First-principles data

SrNaP [P-62m, hexagonal] by the Wannier-Mott model (on r2SCAN's masses and permittivity) (remark: by the Wannier-Mott model) -> calculated exciton binding energy included in the optical gap 0.05 eV